First-principles data

With PBEsol+DMFT, we obtain for MgNi [P4/mmm, #123] a Sommerfeld coefficient γ of 3.362 mJ/(mol K²).
Calculations on AgNiP [F-43m, #216] (lattice fixed to that of CuNiP) with PBEsol+DMFT yield a Sommerfeld coefficient γ of 4.179 mJ/(mol K²).
Calculations on PdAu5 [Cmmm, #65] with PBEsol+DMFT yield a Sommerfeld coefficient γ of 4.536 mJ/(mol K²).
Calculations on the (100) YCo2Ga2 surface [I4/mmm, #139] (4.0 Å thick film) with PBEsol+DMFT yield a Sommerfeld coefficient γ of 25.020 mJ/(mol K²).
Calculations on Ti3NiS6 [R-3, #148] with PBEsol+DMFT yield a Sommerfeld coefficient γ of 11.91 mJ/(mol K²). As measured, Ni0.3333TiS2 (alloy) has a Sommerfeld coefficient of 10 mJ/(mol K²).
With PBEsol+DMFT, we obtain for the (101) PdAgSn4 surface [P4/mmm, #123] (11.4 Å thick film) a Sommerfeld coefficient γ of 5.934 mJ/(mol K²).
Calculations on D022 VPt3 (under biaxial strain of +0.75% in the (100) plane) with PBEsol+DMFT yield a Sommerfeld coefficient γ of 17.648 mJ/(mol K²).
With PBEsol+DMFT, we obtain for Pd2AuSn [Fm-3m] a Sommerfeld coefficient γ of 3.364 mJ/(mol K²).